DFT results

Task: estimate the r²SCAN+rVV10 result for SrCa8Sb6 [R-3].
Answer: strontium electric field gradient (V_zz) 1.16 ×10²¹ V/m², η_Q(Sr) 0.00, absolute value of eQV_zz/h at the strontium nucleus 8.55 MHz, highest ν_NQR(Sr) 1.42 MHz, antimony electric field gradient (V_zz) -2.66 ×10²¹ V/m² and η_Q(Sb) 0.85